Computed values

According to r²SCAN, tetragonal ZrPtCuSi2 in I-4m2 has a wavelength of the reflectance dip of 690 nm and a R_min at the reflectivity dip of 48 %. According to r²SCAN, tetragonal ScVSn in P4/nmm has a wavelength of the reflectance dip of 530 nm and a R_min at the reflectivity dip of 41 %. According to r²SCAN, tetragonal SrCaRu2Si2 in P4mm has a wavelength of the reflectance dip of 630 nm and a R_min at the reflectivity dip of 36 %. According to r²SCAN, Sc6Cu5Au in Cmmm has a wavelength of the reflectance dip of 480 nm and a R_min at the reflectivity dip of 26 %. At the r²SCAN level, cubic TiNiZn3 in Pm-3m shows a wavelength of the reflectance dip of 450 nm and a R_min at the reflectivity dip of 42 %. According to r2SCAN+rVV10, trigonal CaLa2As3 in P-3m1 has a wavelength of the reflectance dip of 540 nm and a R_min at the reflectivity dip of 22 %. According to r²SCAN, monoclinic CaNiSn in C2/m has a wavelength of the reflectance dip of 450 nm and a R_min at the reflectivity dip of 38 %. At the r²SCAN level, tetragonal Sc5CoIn4 in P4/mmm shows a wavelength of the reflectance dip of 630 nm and a R_min at the reflectivity dip of 45 %. At the r²SCAN level, monoclinic Ba3Au4Ge2 in C2/m shows a wavelength of the reflectance dip of 390 nm and a R_min at the reflectivity dip of 24 %. At the r²SCAN level, NbNiAuAl in P4mm shows a wavelength of the reflectance dip of 470 nm and a R_min at the reflectivity dip of 45 %. At the r²SCAN level, tetragonal Mg6ZnIn in P4/mmm shows a wavelength of the reflectance dip of 520 nm and a R_min at the reflectivity dip of 82 %. At the r²SCAN level, PtInBi in F-43m shows a wavelength of the reflectance dip of 410 nm and a R_min at the reflectivity dip of 50 %. According to r²SCAN, monoclinic TiTa2Nb3 in C2/m has a wavelength of the reflectance dip of 560 nm and a R_min at the reflectivity dip of 46 %. According to r2SCAN+rVV10, cubic La6In2ON in Fm-3m has a wavelength of the reflectance dip of 520 nm and a R_min at the reflectivity dip of 51 %. At the r2SCAN+rVV10 level, rhombohedral TaSb3S8 in R-3m shows a wavelength of the reflectance dip of 550 nm and a R_min at the reflectivity dip of 23 %. According to r2SCAN+rVV10, monoclinic K2TlSeS in P2_1/m has a wavelength of the reflectance dip of 530 nm and a R_min at the reflectivity dip of 14 %.